Formula & Space group & Functional & Remark & Result \\
\hline
Zn4Hf4Bi3Sb & I4mm & r²SCAN & - & conventional cell volume 527.2 Å³; number of formula units Z 2 \\
LaAu5 & P4/mmm & r2SCAN-L & - & volume of the conventional unit cell (Z = 1) 126.6 Å³ \\
AgBC4N4 & P-43m & r²SCAN & - & volume of the unit cell (10 atoms) 189.5 Å³; volume per atom 18.95 Å³ \\
CoNi2Ge2 & C2/m & r²SCAN & - & volume of the unit cell (Z = 32) 2045 Å³ \\
HgIn2Se4 & Pc & r2SCAN+rVV10 & - & cell volume 399.6 Å³; number of formula units Z 2; volume per atom 28.54 Å³ \\
MgPb5SSe5 & P2/m & PET-OMat-S (machine-learned potential) & - & volume of the unit cell (Z = 1) 336.3 Å³ \\
FrRbCuAgTe2 & C2/m & PET-MAD-S 1.6 (machine-learned potential) & - & unit-cell volume (24 atoms) 838.9 Å³ \\
Rb2BeO2 & Ibam & r²SCAN & - & unit cell volume (Z = 4) 340.4 Å³ \\
TaWMoP3 & P3m1 & r²SCAN & - & unit cell volume 89.13 Å³; number of formula units Z 1 \\
Ba2CaAl2As4 & C2/m & OFR2 & - & unit-cell volume 473.0 Å³; number of atoms in the cell 18 \\
WV2ReS8 & P-6m2 & PBE+D3(BJ) & - & conventional cell volume 199.9 Å³; number of formula units Z 1; volume per atom 16.66 Å³ \\
Au2BrI & P42cm & r2SCAN+D3(BJ) & - & unit cell volume 239.1 Å³; number of formula units Z 2; volume per atom 29.88 Å³ \\
α-Be3N2 & - & r²SCAN & - & volume of the conventional unit cell 534.4 Å³; number of atoms in the cell 80 \\
CuAgIn2Sn2Se8 & Imm2 & PBEsol & - & unit cell volume 689.5 Å³; number of atoms in the cell 28; volume per atom 24.62 Å³ \\
C6H16MgO8 & P21/c & r2SCAN+rVV10 & - & volume of the conventional unit cell 518.9 Å³; number of atoms in the cell 62; volume per atom 8.370 Å³ \\
MnCr2O4 & I41md & PET-OMat-S (machine-learned potential) & doubtful & unit cell volume (Z = 4) 318.8 Å³ \\
Pd2Ag6Au3 & P-1 & r²SCAN & - & unit-cell volume (Z = 1) 185.2 Å³ \\
Fr2MgZnI6 & P-3m1 & PET-MAD-S 1.6 (machine-learned potential) & - & volume of the unit cell (10 atoms) 411.2 Å³; volume per atom 41.12 Å³ \\
CdBe3S4 & P3m1 & PBE & - & unit-cell volume 135.7 Å³; number of formula units Z 1 \\
Sc4IrBi2 & I4/mcm & PBEsol & - & cell volume V (28 atoms) 661.6 Å³ \\
rock-salt SnTe & - & r2SCAN+SOC & - & unit cell volume 258.6 Å³; number of formula units Z 4 \\
Au5In & P-6m2 & LDA & - & unit cell volume (6 atoms) 105.1 Å³ \\
ordered InTe0.5Se0.5 & R3m & PET-OMAD-S+D3(BJ) (machine-learned potential) & - & unit-cell volume (hexagonal axes) 360.2 Å³; number of atoms in the cell 12 \\
Ba4SeTe3 & Cmmm & SevenNet-l3i5 (machine-learned potential) & - & cell volume 676.7 Å³; number of formula units Z 2 \\